Task: estimate the r²SCAN+rVV10 result for monoclinic Li₈Ba₃Ca₃Si₄N₁₂ [C2, monoclinic].
Answer: magnetic moment per atom 0.00 Bohr magnetons per atom

Task: estimate the DFT (r2SCAN) result for hexagonal BaSm₄Si₃O₁₂Se [P6₃, hexagonal] (remark: 4f moments left out).
Answer: magnetic moment per atom 0.00 Bohr magnetons per atom